DFT results

r2SCAN predicts that LuCrC2 [Pnma] has an E_form of -0.24 eV atom⁻¹.
r2SCAN predicts that Ba3Zr3O6(BO3)2 [P-62m] has an E_form of -3.38 eV atom⁻¹.
PBE gives O4RuV [Cmmm] an E_form of -1.66 eV atom⁻¹.
r2SCAN+rVV10 gives As2HgO3 [P6/mmm] an E_form of -0.91 eV atom⁻¹.